Calculated properties

Crystal, Space group, Theory, Mean Pu Bader volume [Å^3], Mean Pb Bader volume [Å^3]
Pu3Pb, Pm-3m, DFT (r2SCAN), 25.9, 33.9